Pr3Mn4Sn4 (space group Immm) was studied in r2SCAN, where its conventional cell volume equals 531.1 Å³ and its number of formula units Z equals 2.

Ca3Au2Mg2Sb4 (space group P-3m1) was studied in SG4, where its conventional cell volume equals 286.6 Å³, its number of formula units Z equals 1 and its volume per atom equals 26.05 Å³.

Sr2PbO4-type cadmium stannate was studied in vdW-DF-cx, where its conventional cell volume (Z = 2) equals 177.7 Å³.

Within HSE06, Mo6RuAg (space group No. 200) is found to have a conventional cell volume of 122.8 Å³ and a number of formula units Z of 1.